DFT results

[the study of adsorption in HSE06+D4 (starting from r²SCAN+rVV10's structures)] triclinic RbSb2Se4(10-1) surface (P-1, No. 2): HSE06-D4 adsorption energy of CO = -0.28 eV